First-principles data

With HSE06, we obtain for K2SrPbGe2O7 in P3 a volume of the unit cell of 239.7 Å³, a number of atoms in the cell of 13 and a volume per atom of 18.44 Å³.
With PBEsol, we obtain for orthorhombic InGaAs<sub>2</sub> in Aem2, #39 a cell volume of 810.9 Å³ and a number of formula units Z of 8.
Calculations on HfNbNiSi3 in Amm2 with vdW-DF3-opt2 yield a unit cell volume of 183.2 Å³ and a number of formula units Z of 2.
With PET-OMat-S (machine-learned potential), we obtain for tetragonal KAuC<sub>2</sub> in P4/mmm, #123 a cell volume (4 atoms) of 98.99 Å³.
With r2SCAN+rVV10, we obtain for C12H15NO5 in P21 a cell volume V (66 atoms) of 544.5 Å³.
With HSE06, we obtain for triclinic Th<sub>2</sub>NAsO in P1, #1 a unit cell volume of 394.8 Å³, a number of atoms in the cell of 20 and a volume per atom of 19.74 Å³.
With r2SCAN, we obtain for rhombohedral Al<sub>6</sub>TeO<sub>12</sub> in R-3, #148 a unit-cell volume (hexagonal axes, 57 atoms) of 517.1 Å³.
Calculations on trigonal Ge<sub>2</sub>SiC<sub>3</sub> in P3m1, #156 with r2SCAN yield a unit cell volume of 70.03 Å³, a number of atoms in the cell of 6 and a volume per atom of 11.67 Å³.